First-principles data

BaPt2Zn2 (space group I4/mmm) was studied in DFT-PBEsol, where its unit cell volume equals 203.3 Å³ and its number of atoms in the cell equals 10. Within PBE+U, Cs2CuScCl6 (space group P-3m1) is found to have a volume of the conventional unit cell of 298.4 Å³ and a number of atoms in the cell of 10. AcSbS3 (space group I4/mcm) was studied in r2SCAN+rVV10, where its volume of the conventional unit cell equals 516.4 Å³ and its number of atoms in the cell equals 20. Fe3PdPtNi2 (space group P-1) was studied in DFT-PBEsol, where its volume of the conventional unit cell (Z = 2) equals 171.1 Å³. ZnSiPAs (space group Cc) was studied in DFT-r2SCAN, where its conventional cell volume equals 321.8 Å³ and its number of atoms in the cell equals 16. Within r2SCAN+rVV10, KBa2SbS5 (space group I4/mcm) is found to have a volume of the unit cell (36 atoms) of 1045 Å³. Within DFT-PBE, SrLuCuS3 (space group Cmcm) is found to have a volume of the conventional unit cell of 514.0 Å³ and a number of formula units Z of 4. Al5P4As (space group I-4) was studied in PET-OMat-S (machine-learned potential), where its unit cell volume equals 427.4 Å³, its number of formula units Z equals 2 and its volume per atom equals 21.37 Å³. Zr2BP (space group Cmcm) was studied in DFT-r2SCAN, where its unit cell volume equals 264.2 Å³, its number of formula units Z equals 4 and its volume per atom equals 16.51 Å³. Within rev-vdW-DF2, CaZn2P2 (space group P-3m1) is found to have a conventional cell volume of 94.75 Å³ and a number of formula units Z of 1. Mg2Ga2PN5 (space group Cc) was studied in r2SCAN+rVV10, where its unit cell volume equals 1765 Å³ and its number of formula units Z equals 16. K2PdSb2 (space group Cmcm) was studied in r2SCAN+rVV10, where its unit cell volume (20 atoms) equals 640.2 Å³. Within PET-MAD-S 1.6 (machine-learned potential), alpha-P3N5 (space group C2/c) is found to have a volume of the conventional unit cell (32 atoms) of 394.9 Å³. Within MACE-MPA-0+D3(BJ) (machine-learned potential), β-GaS is found to have a volume of the conventional unit cell of 176.7 Å³, a number of formula units Z of 4 and a volume per atom of 22.09 Å³. Ta2VTiSi4 (space group Pmm2) was studied in DFT-r2SCAN, where its cell volume V (Z = 1) equals 119.1 Å³ and its volume per atom equals 14.89 Å³. NbMo3S2Se6 (space group P3m1) was studied in GFN1-xTB (tight binding) (remark: doubtful: it relaxed to a cell whose proportions differ from the given one's by over 8%), where its volume of the conventional unit cell (Z = 1) equals 225.7 Å³. MgLa2O4 (space group I4/mmm) was studied in SevenNet-l3i5 (machine-learned potential), where its conventional cell volume equals 193.4 Å³ and its number of formula units Z equals 2. Within r2SCAN+rVV10, MgHg3S4 (space group P-43m) is found to have a unit cell volume of 198.2 Å³ and a number of formula units Z of 1. ZnWS4 (space group P2/c) was studied in optB88-vdW, where its volume of the conventional unit cell (12 atoms) equals 251.7 Å³. Within DFT-r2SCAN, SrBi2PtO6 (space group R3) is found to have a cell volume (hexagonal axes, Z = 3) of 453.0 Å³. Within DFT-PBE, delta-HfN is found to have a unit-cell volume of 94.00 Å³ and a number of atoms in the cell of 8. Within PET-OMat-S (machine-learned potential), CdMg2ZnO4 (space group Pm) is found to have a conventional cell volume (8 atoms) of 107.0 Å³. Within DFT-r2SCAN, Y2Co15Cu2 (space group C2/m) is found to have a volume of the unit cell (38 atoms) of 483.0 Å³. Within r2SCAN+rVV10, BaAgH (space group Cmcm) is found to have a cell volume of 288.1 Å³ and a number of atoms in the cell of 12.